Formula  Method  Remark  Vibrational contribution to the entropy at 300 K [k_B per atom]  Vibrational zero-point energy [meV per atom]
amorphous C33H27Si27N13 at 2.168 g/cm³  r2SCAN+rVV10  a learned potential made the glass  1.082  161
amorphous C42N28Si25H5 at 2.903 g/cm³  r2SCAN+rVV10  a learned potential made the glass; the alloy has partly unmixed  0.933  141
amorphous B18Co63Fe19  DFT (r2SCAN)  a learned potential made the glass  3.04  47.8
amorphous As23Se61Te16  r2SCAN+rVV10  a learned potential made the glass  5.34  23.7
amorphous Al0.62Y0.21Hf0.17O1.585  r2SCAN+rVV10  a learned potential made the glass  1.96  80.2
amorphous Fe71B18Zr11  DFT (r2SCAN)  a learned potential made the glass  3.19  45.7
amorphous B10Cr32Fe58  DFT (r2SCAN)  a learned potential made the glass  3.33  41.7
amorphous Ge10Sb8Te82  r2SCAN+rVV10  a learned potential made the glass  6.09  17.3
amorphous Si0.57B0.31Al0.12OxNy (N/(N+O) = 0.57)  r2SCAN+rVV10  a learned potential made the glass  1.29  116
amorphous Zn0.74Al0.18Sn0.08O1.17  r2SCAN+rVV10  a learned potential made the glass  2.59  65.2
amorphous HfOxNy (N/(N+O) = 0.46)  r2SCAN+rVV10  a learned potential made the glass  2.53  67.4
amorphous Si84B16 oxynitride with 59% N  r2SCAN+rVV10  a learned potential made the glass  1.29  114
amorphous Hf0.62Si0.38OxNy (N/(N+O) = 0.37)  r2SCAN+rVV10  a learned potential made the glass  2.12  82.6
amorphous Mo42Cu36Al22  DFT (r2SCAN)  a learned potential made the glass; the alloy has partly unmixed  3.75  35.5
amorphous B57C25N18 at 1.877 g/cm³  r2SCAN+rVV10  a learned potential made the glass  0.960  135
amorphous Ta0.89Hf0.11O2.445  r2SCAN+rVV10  a learned potential made the glass  2.48  71.3
amorphous Si0.45Ba0.3B0.18La0.07O1.575  r2SCAN+rVV10  a learned potential made the glass  2.35  89.2
amorphous Al0.3Si0.3Mg0.26P0.14O1.66  r2SCAN+rVV10  a learned potential made the glass  1.73  95.2
amorphous Sb29Se71  r2SCAN+rVV10  -  5.41  22.2
amorphous Cu64La23Mg13  DFT (r2SCAN)  a learned potential made the glass  4.85  24.6
amorphous Zn0.41Sn0.32Ga0.27O1.455  r2SCAN+rVV10  a learned potential made the glass  2.51  65.6
amorphous B20Fe51Nb11Ni18  DFT (r2SCAN)  a learned potential made the glass  3.09  47.5
amorphous Hf0.63Ta0.19Y0.12Si0.06O2.035  r2SCAN+rVV10  a learned potential made the glass  2.42  70.0
amorphous Ti0.39Ta0.37Zr0.24O2.185  r2SCAN+rVV10  a learned potential made the glass  2.25  72.3
amorphous Ge36Sb16Te31Se17  r2SCAN+rVV10  a learned potential made the glass  5.38  21.9
amorphous Ge23Sb18Se59  r2SCAN+rVV10  a learned potential made the glass  5.06  25.1
amorphous Hf32La30Si22Al16 oxide  r2SCAN+rVV10  a learned potential made the glass  2.35  74.8
amorphous Co63B24Nb13  DFT (r2SCAN)  a learned potential made the glass  2.96  50.7
amorphous As23Ge11Se66  r2SCAN+rVV10  a learned potential made the glass  4.98  27.0
amorphous Al0.48Si0.24B0.19Zr0.09O1.665  r2SCAN+rVV10  a learned potential made the glass  1.68  99.4
amorphous In85Sn15 oxide  r2SCAN+rVV10  a learned potential made the glass  2.66  61.2
amorphous Ti0.9Ge0.1O2  r2SCAN+rVV10  a learned potential made the glass  2.04  75.4